1. CdC4N2H4Cl2 (space group C2/m): r2SCAN+rVV10 highest phonon frequency 3197 cm-1, mean phonon frequency 921 cm-1, Debye temperature of the mean phonon frequency 1766 K, widest phonon gap 1551 cm-1, zero point energy 171.2 meV/atom, isochoric specific heat at 298 K 0.597 J/(g K)
2. Mg4IrPtSn2 (space group P-6m2, hexagonal): DFT-r2SCAN states at the Fermi level per eV per atom of its element (Ir 5d) 0.24, states at the Fermi level per eV per atom of its element (Pt 5d) 0.11, states at the Fermi level per eV per atom of its element (Sn 5s) 0.027, states at the Fermi level per eV per atom of its element (Sn 5p) 0.27
3. BaScIrO6 (space group P312, trigonal): DFT-r2SCAN shear modulus 30.3 GPa, Young's modulus 81.2 GPa, Poisson ratio 0.34, density 5.56 g/cm³, hydrostatic bulk modulus 78.8 GPa, universal anisotropy index 1.3
4. MgZn2Sb2 (space group P-3m1, trigonal): DFT-r2SCAN calculated band gap 0.00 eV
5. Co2VSi (space group P6_3/mmc, hexagonal), double counting: fixed, bands: r2scan, kelvin: 600: r2SCAN+DMFT at 600 K with a fixed double counting magnetic ions' share of the states at the poorer edge of the gap by DMFT, taken as 0 if there is no gap or a wide band sets it 0.00 %
6. Mg2SnGeS6 (space group R3): DFT-r2SCAN lowest optical phonon at the zone centre (negative if imaginary) 93.23 cm⁻¹
7. CaAsP (space group C2, monoclinic): DFT-r2SCAN (remark: signs depend on the cell's orientation) Pockels coefficient (r63) 0.93 pm/V, Pockels coefficient (r22) -0.87 pm/V, Pockels coefficient (r12) -0.79 pm/V, Pockels coefficient (r61) -0.65 pm/V, Pockels coefficient (r32) 0.36 pm/V, Pockels coefficient (r41) 0.17 pm/V
8. LaPtAuGa2 (space group P4/nmm, tetragonal): DFT-r2SCAN plasma frequency 4.40 eV, rms Fermi velocity 5.54 ×10⁵ m/s, resistivity times mean free path 14.7 ×10⁻¹⁶ Ω m², lowest plasma frequency 1.77 eV, highest plasma frequency 5.24 eV, resistivity times mean free path along best axis 10.4 ×10⁻¹⁶ Ω m²
9. 1T-SnSe2 (space group P-3m1, trigonal), +3% biaxial strain in the (0001) plane: HSE12s calculated smallest direct gap 1.136 eV; vs experiment: unstrained SnSe2 (CdI2 type, P-3m1): smallest direct gap = 1.62 eV (single crystal, 300 K, forbidden direct transitions, optical absorption edge)
10. Ba2NiPuO6 (space group Fm-3m, cubic): r2SCAN+U energy above hull 0.0 meV/atom, density 7.85 g/cm³, formation energy with spin-orbit coupling -2.821 eV/atom
11. Li8Nb2O9 (space group P-1, triclinic): DFT-r2SCAN hole mass (at 4° from the normal to the ac plane) 4.7 m_e, hole mass (at 4° from a) 8.0 m_e, hole mass (normal to the ab plane) 31 m_e
12. Rb2Na3InO4 (space group Pnnm): r2SCAN shifted to the HSE06 gap onset of direct absorption at 1 per μm 3.53 eV, calculated onset above band gap 0.04 eV, onset of direct absorption at 10 per μm 4.12 eV, direct absorption at 589 nm 0.00 per μm, efficiency of an ideal solar cell 0.5 μm thick by direct absorption 1.2 %
13. RbKTl2I8 (space group I-4, tetragonal): r2SCAN+rVV10 energy above hull 47 meV/atom, cohesive energy 2.29 eV/atom, density 4.78 g/cm³, formation energy with spin-orbit coupling -0.778 eV/atom
14. NaYb(CO3)2 (space group Pmc2_1, orthorhombic): DFT-r2SCAN energy above hull 31 meV/atom, cohesive energy 5.67 eV/atom, density 4.90 g/cm³, formation energy with spin-orbit coupling -2.144 eV/atom
15. BeAu2SiTe4 (space group I-4, tetragonal): r2SCAN+rVV10 energy of formation -0.09 eV/atom
16. Ba2Zn5In3 (space group P-4m2, tetragonal): DFT-r2SCAN mean Bader charge (Ba) 1.22 e, mean Bader charge (Zn) -0.28 e, mean Bader charge (In) -0.35 e
17. SrPdIn (space group Pnma, orthorhombic): DFT-r2SCAN states at the Fermi level per eV per atom of its element (Sr 4d) 0.39, states at the Fermi level per eV per atom of its element (Pd 4d) 0.19, states at the Fermi level per eV per atom of its element (In 5s) 0.049, states at the Fermi level per eV per atom of its element (In 5p) 0.69
18. HfZr3Zn2 (space group P4/mmm): DFT-r2SCAN energy of formation -0.20 eV/atom
19. CuMgVO4 (space group Cmcm, orthorhombic), vacancy on the oxygen sublattice, site 8g at 0.25 0.02 0.25: r2SCAN with HSE06 band edges (remark: further charges may be stable) zero phonon line (hole capture at charge 0) 1.41 eV, relaxation energy (hole capture at charge 0) 0.74 eV, mean phonon energy (hole capture at charge 0) 24 meV, lower bound on the Huang Rhys factor (hole capture at charge 0) 31.2, classical barrier to nonradiative capture (hole capture at charge 0) 0.16 eV, emission peak if radiative (hole capture at charge 0) 0.68 eV
20. Ti2GeC MAX phase: optB88-vdW bulk modulus 157 GPa; vs experiment: bulk modulus = 211 GPa (298 K, compression)
21. Ca2PtGe3 (space group Cm, monoclinic): DFT-r2SCAN interband ε2 (0.5 eV) 26, interband ε2 (0.75 eV) 31, interband ε2 (1 eV) 26, interband ε2 (1.25 eV) 30, interband ε2 (1.5 eV) 23, interband ε2 (2 eV) 22
22. Cs2ZnBiH (space group P21/m): r2SCAN+rVV10 energy of formation -0.40 eV/atom
23. a-Se0.55As0.45: r2SCAN+rVV10 (remark: a learned potential made the glass) harmonic heat capacity (100 K) 0.225 J/(g K), harmonic heat capacity (150 K) 0.269 J/(g K), harmonic heat capacity (200 K) 0.290 J/(g K), harmonic heat capacity (250 K) 0.301 J/(g K), harmonic heat capacity (300 K) 0.307 J/(g K), harmonic heat capacity (400 K) 0.314 J/(g K)
24. K3LiTl2I6 (space group C2/m, monoclinic): r2SCAN+rVV10 mean Bader basin volume (K) 22.8 Å³, mean Bader basin volume (Li) 4.9 Å³, mean Bader basin volume (Tl) 33.4 Å³, mean Bader basin volume (I) 56.7 Å³